DFT results

formula	symmetry	method	result
ZrVC2	P4/mmm	r2SCAN meta-GGA	volume of the unit cell 44.38 Å³; number of formula units Z 1; volume per atom 11.10 Å³
In7BAs8	Pmm2	PET-OMAD-S (machine-learned potential)	volume of the unit cell (Z = 1) 418.1 Å³; volume per atom 26.13 Å³
ZrCuSi2	P4/nmm	MS-B86bl	volume of the unit cell 123.4 Å³; number of atoms in the cell 8
Zr4SnB2N2	Pmmn	r2SCAN meta-GGA	volume of the unit cell 258.8 Å³; number of formula units Z 2; volume per atom 14.38 Å³
BeGaAl2GeN5	Cmc21	r2SCAN meta-GGA	volume of the unit cell (40 atoms) 406.4 Å³; volume per atom 10.16 Å³
LaCeCu2Ge2	P-6m2	MACE-MPA-0 (machine-learned potential)	volume of the unit cell (Z = 2) 257.8 Å³; volume per atom 21.48 Å³
Cd3HgTe4	P3m1	PET-OMAD-S (machine-learned potential)	volume of the unit cell 274.8 Å³; number of atoms in the cell 8; volume per atom 34.36 Å³
InAlSn2	P4/mmm	r2SCAN-L	volume of the unit cell 100.3 Å³; number of formula units Z 1
Ba2CuFe2O5	Immm	PBE+U	volume of the unit cell (Z = 2) 293.0 Å³; volume per atom 14.65 Å³
RbTlBr2	R-3m	r2SCAN+rVV10	volume of the unit cell (hexagonal axes) 456.6 Å³; number of formula units Z 3
TiVCl6	P-31m	PBE+D3(BJ)	volume of the unit cell (Z = 1) 187.6 Å³; volume per atom 23.45 Å³
CuMnI3	C2221	r2SCAN+rVV10	volume of the unit cell 660.2 Å³; number of formula units Z 4
YAsS	Pnma	rev-vdW-DF2	volume of the unit cell 249.2 Å³; number of formula units Z 4
Ag2SnP2	P-3m1	r2SCAN meta-GGA	volume of the unit cell (Z = 1) 98.00 Å³; volume per atom 19.60 Å³
Sr2Y2Si2O	I4/mmm	r2SCAN meta-GGA	volume of the unit cell 354.5 Å³; number of atoms in the cell 14; volume per atom 25.32 Å³
alpha-GdB3O6	-	r2SCAN meta-GGA	volume of the unit cell 392.0 Å³; number of formula units Z 4
HfSe2	P63/mmc	PBE+D3(BJ)	volume of the unit cell (6 atoms) 144.8 Å³; volume per atom 24.14 Å³
rock-salt InSe	Fm-3m	r2SCAN meta-GGA	volume of the unit cell 201.4 Å³; number of atoms in the cell 8; volume per atom 25.18 Å³
Bi2Te2S	C2/m	vdW-DF3-opt2	volume of the unit cell 314.4 Å³; number of atoms in the cell 10; volume per atom 31.44 Å³
L1₂-ordered AgPt3	-	EAM (force field)	volume of the unit cell 60.25 Å³; number of atoms in the cell 4; volume per atom 15.06 Å³
Sr2CuAgAl4Si2	C2	SG4	volume of the unit cell (20 atoms) 390.9 Å³; volume per atom 19.54 Å³
Sn4Te5	I4/m	r2SCAN meta-GGA	volume of the unit cell 594.1 Å³; number of formula units Z 2
YbFeOSe	P63mc	r2SCAN meta-GGA	volume of the unit cell (8 atoms) 143.0 Å³
Sr2AuBiO6	C2/m	GGA-PBEsol	volume of the unit cell 301.0 Å³; number of atoms in the cell 20